First-principles data

GaIn4AsSb4 (R3m) was studied in DFT (r2SCAN) (remark: metallic, and in good metals electrons carry most of the heat; the lattice part leaves out scattering by electrons, so may be too high), where its lowest zone-centre optic mode frequency (negative when imaginary) equals 27.36 cm^-1, its κl,avg (300 K) equals 10.82 W/(m·K), its phonon thermal conductivity perpendicular to the c-axis at 300 K equals 11.59 W/(m·K) and its direction-averaged lattice contribution to the thermal conductivity at 300 K with every element isotopically pure equals 10.88 W/(m·K).
ScTaO4 (I-4m2) was studied in SevenNet-l3i5 (machine-learned potential), where its lowest zone-centre optic mode frequency (negative when imaginary) equals 108.5 cm^-1.
NbRbK2O4 (I-4) was studied in DFT-PBEsol, where its lowest zone-centre optic mode frequency (negative when imaginary) equals 70.44 cm^-1, its average electronic part of the relative permittivity equals 2.598, its n_avg (long-wavelength limit, mean over directions) equals 1.612 and its signed birefringence (nε − nω) equals 0.014.
2H-tungsten telluride (P63/mmc) (-1.6% axial strain in the [0001] direction) was studied in DFT (LDA), where its lowest zone-centre optic mode frequency (negative when imaginary) equals 28.87 cm^-1.
InPt2Zn (Pmm2) (+1% equibiaxial strain in (010)) was studied in hybrid DFT (HSE06), where its lowest zone-centre optic mode frequency (negative when imaginary) equals 45.39 cm^-1.
Within PET-OMAD-S (machine-learned potential), MoTa3As4 (C2) is found to have a lowest zone-centre optic mode frequency (negative when imaginary) of 89.13 cm^-1.
ZrLiKF6 (P312) was studied in hybrid DFT (HSE06), where its lowest zone-centre optic mode frequency (negative when imaginary) equals 85.23 cm^-1.
Within DFT-PBEsol, tetragonal potassium azide is found to have a lowest zone-centre optic mode frequency (negative when imaginary) of 93.17 cm^-1, an average electronic part of the relative permittivity of 2.602, a n_avg (long-wavelength limit, mean over directions) of 1.613 and a signed birefringence (nε − nω) of -0.238. When it is measured, the electronic permittivity is 2.3 and the size of the birefringence is 0.14 (at 589 nm, approximate value).
Within DFT-PBEsol, FeCo2PtNi4 (Pmmm) is found to have a lowest zone-centre optic mode frequency (negative when imaginary) of 128.5 cm^-1.
Within DFT-PBEsol, MoLuO4Cl (P-1) (+1% equibiaxial strain in (001)) is found to have a lowest zone-centre optic mode frequency (negative when imaginary) of 58.78 cm^-1, an average electronic part of the relative permittivity of 3.878 and a n_avg (long-wavelength limit, mean over directions) of 1.969.
CuNCO (Pm) was studied in rev-vdW-DF2, where its lowest zone-centre optic mode frequency (negative when imaginary) equals 45.85 cm^-1, its strong-absorption edge at α = 10 × 10⁴ cm⁻¹ equals 1.971 eV, its optical reflectivity at a wavelength of 589 nm equals 29.43 %, its refractive index n (λ = 589 nm) equals 3.207, its extinction coefficient k at 589 nm equals 0.691 and its refractive index n (λ = 193 nm) equals 1.259.
InZn2Sb2 (P-3m1) was studied in DFT-PBEsol, where its lowest zone-centre optic mode frequency (negative when imaginary) equals 38.40 cm^-1.
Within DFT (r2SCAN), NiAs-type barium monoxide (P63/mmc) (+1.2% axial strain in the [1-100] direction) is found to have a lowest zone-centre optic mode frequency (negative when imaginary) of 78.50 cm^-1, an average electronic part of the relative permittivity of 4.174 and a n_avg (long-wavelength limit, mean over directions) of 2.043. In experiments on unstrained BaO (Fm-3m), the electronic permittivity is 3.9 (square of refractive index) and the refractive index is 1.98 (at 589 nm, made by fusion).
Within WC, ZnCdSe2 (P4/mmm) is found to have a lowest zone-centre optic mode frequency (negative when imaginary) of -31.21 cm^-1.
Within MACE-MPA-0 (machine-learned potential), Ni2PdPt2Fe2 (C2/m) is found to have a lowest zone-centre optic mode frequency (negative when imaginary) of 93.91 cm^-1.
Within PET-OMAD-S (machine-learned potential), Ni6VTa (Cmmm) (+3% axial strain in the [100] direction) is found to have a lowest zone-centre optic mode frequency (negative when imaginary) of 110.0 cm^-1.
Within DFT-PBEsol, SnCaKRbO4 (P2/m) is found to have a lowest zone-centre optic mode frequency (negative when imaginary) of 73.25 cm^-1, an average electronic part of the relative permittivity of 3.743 and a n_avg (long-wavelength limit, mean over directions) of 1.935.
Nb4CN2 (I-4m2) was studied in PET-MAD-S 1.6 (machine-learned potential), where its lowest zone-centre optic mode frequency (negative when imaginary) equals 98.13 cm^-1.
Within DFT (r2SCAN), KRhF6 (R-3) (at 10 GPa) is found to have a lowest zone-centre optic mode frequency (negative when imaginary) of -389.3 cm^-1.
2H-YCuO2 (P63/mmc) (-1.6% biaxial strain in the (10-10) plane) was studied in DFT (r2SCAN), where its lowest zone-centre optic mode frequency (negative when imaginary) equals 29.75 cm^-1, its κl,avg (300 K) equals 17.18 W/(m·K), its phonon thermal conductivity perpendicular to the c-axis at 300 K equals 16.51 W/(m·K), its κL along the c axis at 300 K equals 18.53 W/(m·K) and its direction-averaged lattice contribution to the thermal conductivity at 300 K with every element isotopically pure equals 17.42 W/(m·K).
Within DFT (r2SCAN), Na2GaAlO4 (I-4) is found to have a lowest zone-centre optic mode frequency (negative when imaginary) of 144.4 cm^-1.
Within DFT-PBEsol, KCsSb2SSe3 (P1) (-2.25% equibiaxial strain in (001)) is found to have a lowest zone-centre optic mode frequency (negative when imaginary) of 26.26 cm^-1, an average electronic part of the relative permittivity of 6.144 and a n_avg (long-wavelength limit, mean over directions) of 2.479.
Ba2SSe (P4/mmm) was studied in DFT (r2SCAN), where its lowest zone-centre optic mode frequency (negative when imaginary) equals 58.10 cm^-1, its average electronic part of the relative permittivity equals 4.566, its κl,avg (300 K) equals 4.803 W/(m·K), its phonon thermal conductivity perpendicular to the c-axis at 300 K equals 4.817 W/(m·K), its κL along the c axis at 300 K equals 4.775 W/(m·K) and its direction-averaged lattice contribution to the thermal conductivity at 300 K with every element isotopically pure equals 4.839 W/(m·K).
Within HSEsol, CdNiRhSc (F-43m) is found to have a lowest zone-centre optic mode frequency (negative when imaginary) of 153.6 cm^-1.